{"formula": "orthorhombic MnFe2Ni3", "sg": "#38", "case": "(110) facet, slab thickness = 4.9 Å", "xc": "HSE06 hybrid DFT", "remark": "doubtful: it includes the strain energy of another functional's geometry", "surface energy per unit area [J/m^2]": 1.81}
{"formula": "hexagonal IrCo", "sg": "#187", "case": "(11-20) facet, slab thickness = 7.9 Å", "xc": "GGA-PBEsol", "mean density of states in a window of roughly ±0.2 eV centred on EF [states/eV per atom]": 1.647, "degree of spin polarisation around EF [%]": -21.27, "largest atomic spin magnetic moment [μB]": 1.777}
{"formula": "monoclinic Zn3Mn3O8", "sg": "#12", "xc": "r²SCAN+U", "electron effective mass for density of states calculations [m₀]": 0.96, "effective conduction band density of states (300 K) [per cm³]": 2.3e+19, "energy separation to the next conduction band of the same spin [eV]": 0.65, "E_CBM(opposite spin) − E_CBM [eV]": 1.24, "effective mass (holes) [m₀]": 2.0, "mdh* [m₀]": 1.3}
{"formula": "cubic TaGe", "sg": "#216", "xc": "r2SCAN meta-GGA", "unit-cell parameter a [Å]": 5.815, "density [g/cc]": 8.567, "avg. NN distance rNN [Å]": 2.518}
{"formula": "Sr2NiRhGe2", "sg": "Ibam", "xc": "r²SCAN+rVV10", "4p orbital population per Ge atom (occupied states)": 3.3, "centroid of the occupied Ge 4p PDOS (EF = 0) [eV]": -2.95}
{"formula": "tetragonal BaRh2Ge2", "sg": "#139", "case": "mobile electrons", "xc": "HSE06+SOC", "Seebeck coefficient (1e+18 cm⁻³ doping, 600 K) [uV/K]": 2, "Seebeck coefficient (1e+19 cm⁻³ doping, 600 K) [uV/K]": 2, "Seebeck coefficient (1e+20 cm⁻³ doping, 600 K) [uV/K]": 2, "Seebeck coefficient (1e+21 cm⁻³ doping, 600 K) [uV/K]": -2}
{"formula": "triclinic Er2(C2O4)(HPO3)2·4H2O", "sg": "#2", "xc": "r2SCAN meta-GGA", "Fröhlich polaron constant α of conduction electrons": 11.4, "hole polaron coupling constant (Froehlich alpha)": 11.7, "mean longitudinal optical phonon energy [meV]": 58}
{"formula": "cubic Mo3Mg", "sg": "#223", "case": "in the Mo3Zn lattice", "xc": "MS-B86bl", "mean density of states in a window of roughly ±0.2 eV centred on EF [states/eV per atom]": 0.764}
{"formula": "monoclinic Tl2PaSn2S6", "sg": "#12", "xc": "r²SCAN+rVV10", "6s orbital population per Tl atom (occupied states)": 1.9, "centroid of the occupied Tl 6s PDOS (EF = 0) [eV]": -4.66, "6p orbital population per Tl atom (occupied states)": 0.9, "6d orbital population per Pa atom (occupied states)": 2.8, "5f orbital population per Pa atom (occupied states)": 1.6, "centroid of the occupied Pa 5f PDOS (EF = 0) [eV]": -1.92}
{"formula": "C10H12I4N2Pb", "sg": "P21/c", "xc": "r²SCAN+rVV10", "band-gap shift per unit pressure [meV/GPa]": -152, "theoretical bandgap volume deformation potential αV [eV]": 2.32, "theoretical hydrostatic deformation potential of the lowest direct gap (dE/d ln V) [eV]": 2.32, "hydrostatic bulk modulus [GPa]": 15.3}
{"formula": "monoclinic AuAlSeS", "sg": "#3", "xc": "r2SCAN meta-GGA", "ΔEf [eV atom⁻¹]": -0.70}
{"formula": "tetragonal Zn3BeSe4", "sg": "#121", "case": "Li_{Be}, in the growth limit that most favours this defect", "xc": "r²SCAN with HSE06 band edges", "ΔEf(q = 0) with the Fermi energy at the VBM [eV]": 1.17, "ΔEf(q = -1) with the Fermi energy at the VBM [eV]": 1.36}